First-principles data

With DFT-r2SCAN, we obtain for PdNiHf [Amm2] a bare intraband plasma frequency ħω_p of 3.62 eV, an unscreened plasma energy (minimum over polarisation directions) of 2.11 eV, an energy of the lowest-lying plasmon of 11.74 eV, a percentage of solar radiation absorbed by an opaque slab of 48 %, a visible transmittance T_vis at a film thickness of 10 nm of 23 % and a width of the hyperbolic region of 0.00 eV. Calculations on C on the O site in tristrontium tungstate [R3̄] (site 18f at 0.03 0.18 0.41) with r2SCAN with HSE06 band edges (remark: further charges may be stable) yield a transition level (-2/+1) above Ev of 3.26 eV and a transition level (-2/+1) below Ec of 1.48 eV. Calculations on electrons as charge carriers in La₄N₂Te₂S [C2/m] with r2SCAN+SOC (remark: The undoped crystal's own electrons and holes change the coefficient by 10 μV/K or more up to 10¹⁹ per cm³ at 900 K, and the second set's often at heavier doping and lower temperature too. Those values hang on the gap, and on giving electrons and holes the same relaxation time. r2SCAN usually makes a gap too narrow. HSE06 gives these bands a gap of 1.10 eV) yield a S (300 K, doping 1e+18 cm⁻³) of -541 μV/K, a S (300 K, doping 1e+19 cm⁻³) of -344 μV/K, a S (300 K, doping 1e+20 cm⁻³) of -157 μV/K and a S (300 K, doping 1e+21 cm⁻³) of -29 μV/K. With DFT-HSE06, we obtain for ordered SnSe₁.₅S₀.₅ (101̄) [P1̄] (outermost layer 2 Se (out of Sn₂Se₃), subsurface Sn₂Se (out of Sn₂Se₃) and S, from the bulk band edges) a surface EA of 5.77 eV. Calculations on holes in wurtzite GaSb [P63mc] with HSE06+SOC yield a S (300 K, doping 1e+18 cm⁻³) of 288 μV/K, a S (300 K, doping 1e+19 cm⁻³) of 135 μV/K and a S (300 K, doping 1e+20 cm⁻³) of 66 μV/K. Calculations on SnHgPb₂S₄ [Pmm2] with PET-OMAD-S (machine-learned potential) yield a wavenumber of the lowest-lying optical phonon at the Brillouin zone centre (negative if imaginary) of -35.73 cm^-1. With DFT-r2SCAN, we obtain for BeLi₂Si₃ [I4̄2d] a net spin moment of 0.00 μ_B/atom. Calculations on Tl2U2TiS6 [C2/m] with r2SCAN+rVV10 yield a μ0M of 0.24 T and a spin polarization at the Fermi level of 100 %. Calculations on LaScAg2 [P4/mmm] with DFT-r2SCAN yield a K0 of 68 GPa. With DFT-HSE06, we obtain for the K(2p3/2) photoemission peak of cubic potassium bismuthate [Pn3̄] an EB measured from E_VBM of 289.23 eV. Calculations on C₇H₇NS₄W [P1̄] with r2SCAN+rVV10 yield a splitting of the top two valence bands of 0.06 eV. With r2SCAN+rVV10, we obtain for RbLi2AgBr4 [I-42m] a ΔHf of -1.40 eV per atom.